DFT results

With GGA-PBEsol, we obtain for orthorhombic Al5PAs2Sb2 in Imm2 (remark: doubtful) an average high-frequency dielectric constant of 10.48 and a n_avg (long-wavelength limit, mean over directions) of 3.237.

With r2SCAN+D3(BJ)-ATM, we obtain for orthorhombic LaYO3 in Pnma an average high-frequency dielectric constant of 4.247 and a n_avg (long-wavelength limit, mean over directions) of 2.061.

Calculations on monoclinic La3KCs2Se6 in C2/m with GGA-PBEsol yield an average high-frequency dielectric constant of 5.427 and a n_avg (long-wavelength limit, mean over directions) of 2.330.

With GGA-PBEsol, we obtain for trigonal ScKTe2 in P-3m1 (remark: doubtful) an average high-frequency dielectric constant of 8.712 and a n_avg (long-wavelength limit, mean over directions) of 2.952.